Simulation summary

formula, space group, theory, result
rhombohedral La4AlGa3O12, R-3, DFT-PBEsol, volume of the conventional unit cell (hexagonal axes) 689.3 Å³; number of atoms in the cell 60
K3IrO3, P63/mmc, DFT-r2SCAN, unit-cell volume 300.4 Å³; number of formula units Z 2; volume per atom 21.46 Å³
orthorhombic Cs3KTe4, Immm, r²SCAN+rVV10, volume of the conventional unit cell (16 atoms) 815.0 Å³; volume per atom 50.94 Å³
cubic Cu2Te, Fm-3m, DFT-r2SCAN, cell volume V (Z = 4) 229.0 Å³
tetragonal CaPdBN, P4/nmm, PET-OMat-S (machine-learned potential), cell volume (Z = 2) 109.7 Å³; volume per atom 13.72 Å³
Ba3Pb2Se2, R-3m, r²SCAN+rVV10, unit cell volume (hexagonal axes) 767.8 Å³; number of atoms in the cell 21; volume per atom 36.56 Å³
hexagonal RbBeAs, P63/mmc, r²SCAN+rVV10, conventional cell volume (6 atoms) 144.5 Å³
Sb, P63/mmc, PET-OMat-S (machine-learned potential), unit cell volume 61.12 Å³; number of atoms in the cell 2